DFT results

orthorhombic Li2MgSiS4 (No. 31)
functional: derived from HSE06 and from r2SCAN's bands fitted to HSE06's (with spin-orbit coupling)
theoretical band gap including spin-orbit coupling: 4.49 eV